Simulation summary

Ca2BiCrO6 [Cmc21]
functional: r2SCAN+U
isochoric heat capacity (50 K): 37 J/(mol K)
isochoric heat capacity (100 K): 93 J/(mol K)
isochoric heat capacity (200 K): 163 J/(mol K)
isochoric heat capacity (298 K): 197 J/(mol K)
isochoric heat capacity (600 K): 232 J/(mol K)
isochoric heat capacity (1000 K): 243 J/(mol K)